cotunnite HfO2, compare: structure
functional: PBEsol against the same structure
PBEsol energy relative to the lower-energy structure in its trial report: 90 meV per atom